Q: What does r2SCAN+rVV10 give for Sn2PtSe6 (P-3m1) (constrained to the Sn2PtS6 lattice)?
A: The shear modulus (Hill average) is 32.57 GPa, the Young's modulus (Hill average) is 85.98 GPa, the elastic constant C11 is 185.3 GPa, the elastic constant C12 is 71.17 GPa, the elastic constant C13 is 51.38 GPa and the elastic constant C33 is 77.00 GPa.

Task: estimate the r2SCAN+U+rVV10 result for TiVBr6 (P-31m).
Answer: energy above hull 20 meV/atom and density 4.22 g/cm³

Task: estimate the r2SCAN result for Ir9In5B4 (P-62m).
Answer: field gradient's asymmetry (B) 0.00

Q: What does r2SCAN+rVV10 give for C11H20PPd (P-1)?
A: The volume is 8 Å³/atom.